DFT results

CsCu<sub>2</sub>MoBr<sub>8</sub> (C2/m)
functional: r2SCAN+U+rVV10
V<sub>zz</sub>(Cs): -5.27 ×10²¹ V/m²
η<sub>Q</sub>(Cs): 0.74
Cs quadrupolar coupling constant C<sub>Q</sub> (absolute value): 0.437 MHz
maximum cesium nuclear quadrupole resonance (NQR) frequency: 0.088 MHz
V<sub>zz</sub>(Cu): 10.8 ×10²¹ V/m²
η<sub>Q</sub>(Cu): 0.71

BaAgZn<sub>2</sub> (Cmcm)
functional: r2SCAN
V<sub>zz</sub>(Ba): -7.19 ×10²¹ V/m²
η<sub>Q</sub>(Ba): 1
Ba quadrupolar coupling constant C<sub>Q</sub> (absolute value): 41.0 MHz
maximum barium nuclear quadrupole resonance (NQR) frequency: 23.7 MHz
V<sub>zz</sub>(Ag): 11.6 ×10²¹ V/m²
η<sub>Q</sub>(Ag): 0.46

Ag2(SO4)F (C2)
functional: r2SCAN+rVV10
V<sub>zz</sub>(F): 17.4 ×10²¹ V/m²
η<sub>Q</sub>(F): 0.17

C8H8O2S2 (P-1)
functional: r2SCAN+rVV10
V<sub>zz</sub>(O): -17.4 ×10²¹ V/m²
η<sub>Q</sub>(O): 0.16
O quadrupolar coupling constant C<sub>Q</sub> (absolute value): 10.8 MHz
maximum oxygen nuclear quadrupole resonance (NQR) frequency: 3.21 MHz
V<sub>zz</sub>(S): 17.9 ×10²¹ V/m²
η<sub>Q</sub>(S): 0.91

CaAgAu<sub>4</sub>In<sub>2</sub> (R-3m)
functional: r2SCAN
V<sub>zz</sub>(Ca): 0.04 ×10²¹ V/m²
V<sub>zz</sub>(Ag): 0.49 ×10²¹ V/m²
η<sub>Q</sub>(Ag): 0.00
V<sub>zz</sub>(In): 8.62 ×10²¹ V/m²
η<sub>Q</sub>(In): 0.00
In quadrupolar coupling constant C<sub>Q</sub> (absolute value): 161 MHz

Hf<sub>2</sub>(CN<sub>2</sub>)N<sub>2</sub> (P-3m1)
functional: r2SCAN
V<sub>zz</sub>(Hf): 23.1 ×10²¹ V/m²
η<sub>Q</sub>(Hf): 0.00
Hf quadrupolar coupling constant C<sub>Q</sub> (absolute value): 1880 MHz
maximum hafnium nuclear quadrupole resonance (NQR) frequency: 403 MHz
V<sub>zz</sub>(C): -4.16 ×10²¹ V/m²
η<sub>Q</sub>(C): 0.00

TlFe2S2 (Cmcm)
functional: r2SCAN
V<sub>zz</sub>(Tl): -0.77 ×10²¹ V/m²
η<sub>Q</sub>(Tl): 0.93
V<sub>zz</sub>(Fe): -2.67 ×10²¹ V/m²
η<sub>Q</sub>(Fe): 0.14

La<sub>2</sub>RhIrAs<sub>2</sub>O<sub>2</sub> (P-4m2)
functional: r2SCAN
V<sub>zz</sub>(As): -6.11 ×10²¹ V/m²
η<sub>Q</sub>(As): 0.13
As quadrupolar coupling constant C<sub>Q</sub> (absolute value): 46.0 MHz
maximum arsenic nuclear quadrupole resonance (NQR) frequency: 23.0 MHz

ScZrFe<sub>10</sub> (Pmmm)
functional: r2SCAN
V<sub>zz</sub>(Sc): 3.86 ×10²¹ V/m²
η<sub>Q</sub>(Sc): 0.03
Sc quadrupolar coupling constant C<sub>Q</sub> (absolute value): 20.6 MHz
maximum scandium nuclear quadrupole resonance (NQR) frequency: 4.40 MHz
V<sub>zz</sub>(Zr): 10.1 ×10²¹ V/m²
η<sub>Q</sub>(Zr): 0.03

cobalt antimonate (P-31m)
functional: r2SCAN+U
V<sub>zz</sub>(Co): 8.53 ×10²¹ V/m²
η<sub>Q</sub>(Co): 0.00
Co quadrupolar coupling constant C<sub>Q</sub> (absolute value): 86.6 MHz
maximum cobalt nuclear quadrupole resonance (NQR) frequency: 18.6 MHz
V<sub>zz</sub>(Sb): 6.24 ×10²¹ V/m²
η<sub>Q</sub>(Sb): 0.00

gallium arsenate (C222<sub>1</sub>)
functional: r2SCAN
V<sub>zz</sub>(Ga): -2.45 ×10²¹ V/m²
η<sub>Q</sub>(Ga): 0.12
Ga quadrupolar coupling constant C<sub>Q</sub> (absolute value): 10.1 MHz
maximum gallium nuclear quadrupole resonance (NQR) frequency: 5.08 MHz
V<sub>zz</sub>(As): -1.53 ×10²¹ V/m²
η<sub>Q</sub>(As): 0.56

RbCa2Ta3O10 (P4/mmm)
functional: r2SCAN
V<sub>zz</sub>(Rb): 2.07 ×10²¹ V/m²
η<sub>Q</sub>(Rb): 0.00
Rb quadrupolar coupling constant C<sub>Q</sub> (absolute value): 6.68 MHz
maximum rubidium nuclear quadrupole resonance (NQR) frequency: 3.34 MHz
V<sub>zz</sub>(Ca): 1.08 ×10²¹ V/m²
η<sub>Q</sub>(Ca): 0.00